Computed values

| crystal | space group | theory | result |
|---|---|---|---|
| La3Cu2Ge4 | #12 | r²SCAN | cell volume (Z = 2) 404.3 Å³; volume per atom 22.46 Å³ |
| BaCaPtGa | #160 | PET-OMAD-S (machine-learned potential) | cell volume (hexagonal axes) 381.6 Å³; number of atoms in the cell 12; volume per atom 31.80 Å³ |